First-principles data

According to r²SCAN, Mg2PN3 (#36) has a cell volume (Z = 4) of 258.7 Å³. At the PET-OMat-S (machine-learned potential) level, LuBi2O4Cl (#123) shows a cell volume of 134.4 Å³ and a number of atoms in the cell of 8. At the r²SCAN level, Hf26Ta4Mo2C19N13 (P4/mmm) shows a cell volume of 757.8 Å³ and a number of atoms in the cell of 64. According to HISS, intermetallic Mg6GaSn (#38) has a cell volume (Z = 2) of 350.4 Å³. At the PET-OMat-S (machine-learned potential) level, intermetallic Mg3ZnCd (#44) shows a cell volume (10 atoms) of 213.6 Å³. According to r²SCAN, GaAlPSb (Pmc21) has a cell volume (8 atoms) of 195.8 Å³. At the r²SCAN level, LiNiFeF6 (lithium nickel iron fluoride) (#102) shows a cell volume (18 atoms) of 194.2 Å³. At the r²SCAN+rVV10 level, ZnRh2SiS6 (#12) shows a cell volume (20 atoms) of 355.4 Å³. At the r²SCAN level, CaGa2Bi2O7 (calcium gallium bismuth oxide) (#155) shows a cell volume (hexagonal axes, 36 atoms) of 584.1 Å³ and a volume per atom of 16.23 Å³. According to LDA, CaZnSi2N4 (I-4) has a cell volume of 174.3 Å³ and a number of atoms in the cell of 16. According to HSE, MgSiN2 (#26) has a cell volume (8 atoms) of 84.32 Å³. According to GGA-PBEsol, Ga3AsSb2 (#156) has a cell volume (Z = 1) of 159.6 Å³. According to GGA-PBEsol, TiIrSi (titanium iridium silicide) (#62) has a cell volume (12 atoms) of 171.5 Å³. At the GGA-PBEsol level, In3As2Sb (#36) shows a cell volume of 725.7 Å³ and a number of formula units Z of 4. At the r²SCANh level, Sr4V2O4(Se2O5)(SeO3)4 (#43) shows a cell volume (264 atoms) of 3952 Å³. At the r²SCAN level, intermetallic Ca4Ag3Sn (#25) shows a cell volume (Z = 1) of 219.8 Å³.